Sr2ZnN2 [I4/mmm, tetragonal], oxygen on the nitrogen site, at the allowed chemical potentials that minimize its formation energy
functional: r²SCAN with HSE06 band edges
remark: further charges may be stable
formation energy ΔE_f with the Fermi level at the center of the bandgap: 0.61 eV

SrRu2Al2B [P4/mmm]
functional: r2SCAN meta-GGA
R(450 nm): 39 %
R(550 nm): 34 %
R(633 nm): 37 %
R(650 nm): 37 %

Sc2Ni3 [Immm, orthorhombic]
functional: r2SCAN meta-GGA
real part ε_1 of the complex permittivity for 633 nm light: -3.2
ε_2 at 633 nm: 23

Rb2Ba3US6 [C2/m, monoclinic]
functional: r²SCAN+rVV10
separation of the two highest valence bands in the VBM spin channel: 0.05 eV

BaCu2(AsO4)2 [P-1]
functional: r²SCAN+U
formation energy relative to the convex hull: 26 meV/atom
density ρ: 4.68 g/cc

Ba2Nb2O5 [P4/mmm]
functional: r2SCAN meta-GGA
plasma energy (minimum over polarisation directions): 2.91 eV
second-largest principal plasma energy ħω_p as a fraction of the largest: 1
solar absorptance of a flat surface: 44 %
visible light transmission (VLT) at 10 nm film thickness: 66 %
−Re(ε)/Im(ε) at a wavelength of 633 nm: 0.50
optical reflectivity at a wavelength of 633 nm: 55 %

C15H13NiS4 [P-1, triclinic]
functional: HSE06 hybrid DFT
calculated min. direct gap: 1.79 eV

NaVO2F2 [P21], Na vacancy
functional: HSE06 hybrid DFT
(0/1-) defect level above the top of the valence band: 1.30 eV
(0/1-) defect level below the bottom of the conduction band: 2.56 eV

Ti2C [I41/amd, tetragonal], zinc on the titanium site, 1/16 substitution
functional: rMS-RPBEl
electronic density of states near the Fermi level (within about 0.4 eV): 0.562 states/eV per atom

CaCu9Zn2 [I41/amd]
functional: r2SCAN meta-GGA
ΔH_f: -0.08 eV per atom

Ca3VO4 [P2/c, monoclinic]
functional: r2SCAN meta-GGA
largest atomic spin magnetic moment: 2.350 μ_B

NaYS2 [R-3m]
functional: r2SCAN meta-GGA
EFG tensor eigenvalue V_zz for Na: -0.134 ×10²¹ V/m²
asymmetry parameter of the electric field gradient at Na: 0.00
magnitude of e²qQ/h at the Na site: 0.337 MHz
position of the highest-frequency peak in the sodium NQR spectrum: 0.168 MHz
EFG tensor eigenvalue V_zz for Y: 1.48 ×10²¹ V/m²
asymmetry parameter of the electric field gradient at Y: 0.00

HgGa4P4S [R3m, rhombohedral]
functional: r²SCAN+SOC
calculated lowest direct band-gap energy E_dir: 1.598 eV

CdSO4·H2O [P21/c, monoclinic]
functional: r2SCAN meta-GGA
vibrational free energy at 50 K: 137 meV/atom
vibrational free energy at 100 K: 135 meV/atom
vibrational free energy at 200 K: 126 meV/atom
vibrational free energy at 298 K: 111 meV/atom
vibrational free energy at 600 K: 39 meV/atom
vibrational free energy at 1000 K: -104 meV/atom

Rb3NbSe4 [I-43m, cubic]
functional: HSE06 hybrid DFT
volume per atom: 37.1 Å³/atom

lead-tin yellow type I (Pb2SnO4) [P42/mbc, tetragonal]
functional: HSE06 hybrid DFT
calculated bandgap: 3.23 eV

ZrCoAl [P-62m, hexagonal]
functional: r2SCAN meta-GGA
magnetisation μ_0M: 0.075 T
spin polarisation P(E_F): 8 %

HoAgS2 [P43212, tetragonal]
functional: r2SCAN meta-GGA
remark: 4f levels left out
calculated bandgap: 2.04 eV

Sr2RuZn6 [P-3m1, trigonal]
functional: r2SCAN meta-GGA
EFG tensor eigenvalue V_zz for Sr: 2.80 ×10²¹ V/m²
asymmetry parameter of the electric field gradient at Sr: 0.00
magnitude of e²qQ/h at the Sr site: 20.7 MHz
position of the highest-frequency peak in the strontium NQR spectrum: 3.44 MHz
EFG tensor eigenvalue V_zz for Ru: 0.57 ×10²¹ V/m²
asymmetry parameter of the electric field gradient at Ru: 0.00

Li2PbThTe4 [P2/m, monoclinic]
functional: r²SCAN+rVV10
electron effective mass along [010]: 0.47 m0
effective mass of electrons in the [101] direction: 0.50 m0
effective mass of electrons at an angle of 2° to [10−1]: 8.8 m0

FeCo2InC [P4/mmm, tetragonal]
functional: r2SCAN meta-GGA
R(450 nm): 37 %
R(550 nm): 49 %
R(633 nm): 50 %
R(650 nm): 50 %

Al(110) (Fm-3m) covered by SiO2(100) (P41212)
functional: r²SCAN+rVV10
remark: an idealized interface; this method failed its lab check
clamped-ion interfacial 1/C: 2.1 m²/F
extra SiO₂-equivalent thickness with electronic screening only: 0.7 Å

RbC2AsO6 [C2/c]
functional: r2SCAN meta-GGA
conduction-band effective mass: 6.00 m0

Na3Ba2UO6 [C2/m, monoclinic]
functional: r²SCAN+U shifted to the HSE06 gap
n(589 nm) nearly ⊥ ab: 1.81
refractive index for 589 nm light polarised at an angle of 4° to the a-axis: 1.89
RI at 589 nm (along b): 1.90